With DFT (r2SCAN), we obtain for V₆IrAs (Pm3̄) an energy above hull of 56 meV/atom, a cohesive energy of 5.24 eV/atom, a states at Fermi level of 1.04 per eV per atom, an unenhanced Sommerfeld coefficient of 19.60 mJ/(mol K²), a density of 8.91 g/cm³ and a formation energy with spin-orbit coupling of -0.495 eV/atom.
Calculations on PuAl₂Si₂ (Imma) with DFT (r2SCAN) yield an energy above hull of 0.0 meV/atom, a cohesive energy of 4.33 eV/atom, a states at Fermi level of 0.37 per eV per atom, an unenhanced Sommerfeld coefficient of 4.35 mJ/(mol K²), a density of 6.95 g/cm³ and a formation energy with spin-orbit coupling of -0.372 eV/atom.
With r2SCAN+rVV10, we obtain for amorphous Si–C (73 at.% Si and 27 at.% C, density 2.223 g/cm³) (remark: a learned potential made the glass) a vibrational entropy at 300 K of 1.92 k_B per atom and a zero-point energy of 76.3 meV/atom.
Calculations on Ba4Ge2O (P21/m) with DFT (r2SCAN) yield an energy above hull of 106 meV/atom, a cohesive energy of 3.86 eV/atom, a states at Fermi level of 0.17 per eV per atom, an unenhanced Sommerfeld coefficient of 2.73 mJ/(mol K²) and a density of 4.84 g/cm³.
With DFT (r2SCAN), we obtain for Li₃NdSb₂ (P3̄m1) (remark: 4f levels left out) an energy above hull of 0.0 meV/atom, a states at Fermi level of 0.016 per eV per atom, an unenhanced Sommerfeld coefficient of 0.24 mJ/(mol K²), a density of 5.05 g/cm³ and a formation energy with spin-orbit coupling of -0.996 eV/atom.
With PET-OMat, anharmonic (SCPH), at 300 K, on a structure that the potential relaxed and DFT didn't, we obtain for Ti₄TaAl₃ (P4/mmm) (temperature: 300) a volume at 300 K by SCPH in a learned potential of 16.76 Å³ per atom and a vibrational entropy at 300 K by SCPH in a learned potential of 220.8 J/(mol K).
With r2SCAN+DMFT at 600 K with a fixed double counting, we obtain for Fe₃Al₂Si (P3̄m1) a magnetic ions' share of the states at the poorer edge of the gap by DMFT, taken as 0 if there is no gap or a wide band sets it of 0.00 % and an electronic heat capacity coefficient by DMFT of 19.8 mJ/(mol K²).
Calculations on AgZnGaSe₃ (Cm) with r2SCAN+rVV10, harmonic yield a ratio of the lowest phonon gap's upper edge to its lower (1 if there is no gap) by r2SCAN of 1, a zero-point energy by r2SCAN of 26.9 meV per atom and a vibrational entropy at 298 K by r2SCAN of 236.4 J/(mol K).
With r2SCAN+rVV10, we obtain for Nb₄SiTe₄ (Pbam) an isochoric heat capacity (50 K) of 65.7 J/(mol K), an isochoric heat capacity (100 K) of 137.7 J/(mol K), an isochoric heat capacity (200 K) of 190.8 J/(mol K), an isochoric heat capacity (298 K) of 207.0 J/(mol K), an isochoric heat capacity (600 K) of 219.6 J/(mol K) and an isochoric heat capacity (1000 K) of 223.2 J/(mol K).
With DFT (r2SCAN), we obtain for amorphous Co₀.₃₆Fe₀.₃₆Nb₀.₀₄Si₀.₀₄₈B₀.₁₉₂ (remark: a learned potential made the glass) a vibrational entropy at 300 K of 3.02 k_B per atom and a zero-point energy of 48.7 meV/atom.
With PBEsol+DMFT, we obtain for NbV2P (Cmcm) an electronic heat capacity coefficient γ of 6.504 mJ/(mol K²).
With PBEsol+DMFT, we obtain for CdNi2Si2 (I4/mmm) an electronic heat capacity coefficient γ of 5.950 mJ/(mol K²).